Simulation summary

crystal	space group	theory	remark	result	measured
P-3m1 CaCd2P2(10-11) with a Fm-3m Al(110) overlayer, fit 3	-	r2SCAN+rVV10	this method failed a lab check: work of separation	work of separation 0.911 J m-2	-
AgYSeS	Cmm2	r²SCAN	-	elastic constant C44 31.5 GPa; elastic constant C55 28.5 GPa; elastic constant C66 25.3 GPa	-
Mn4Li2N3	P2_1/c	r²SCAN	-	magnetic moment 0.0 μB/atom	-
SnBa2Ge	Amm2	GGA-PBEsol	-	density of states within about 0.2 eV of the Fermi energy 0.387 states/eV per atom; avg. Fermi velocity v_F 3.016 10⁵ m/s; Hill shear modulus 17.48 GPa; aggregate Young's modulus Y (VRH) 44.46 GPa; ν_H 0.272; v_L (polycrystal) 3.173 km s⁻¹	-
SnZnCu2S4	P-42m	r²SCAN	-	a 5.404 Å; c 5.424 Å	-
CuSbAsO6	C2/c	HSE	-	largest sphere-integrated Cu moment magnitude 0.80 μB	-
famatinite Ga3InAs4	-	DD-PBE0	-	calculated smallest direct gap 0.538 eV	In0.25Ga0.75As (alloy, F-43m): band gap 1.18 eV (film, strained on GaAs, optical measurement)
Ge3As2Te6	R3m	r2SCAN+rVV10	-	reflectance at a wavelength of 450 nm 76 %; reflectance at a wavelength of 550 nm 74 %; reflectance at a wavelength of 633 nm 72 %; reflectance at a wavelength of 650 nm 72 %	-